Simulation summary

Calculations on Y2Hf4O11 (P-1) with PBE yield a unit cell volume of 210.5 Å³ and a number of atoms in the cell of 17.

Calculations on HfHgTl2Cl6 (R3, rhombohedral) with r2SCAN+rVV10 yield a cell volume V (hexagonal axes) of 984.0 Å³ and a number of formula units Z of 3.

With HSE06, we obtain for ZrTi2Pt3Si3 (P3m1) a unit cell volume (9 atoms) of 156.6 Å³.

With PBEsol, we obtain for LaSeCl (Pnma, orthorhombic) a conventional cell volume of 291.5 Å³ and a number of atoms in the cell of 12.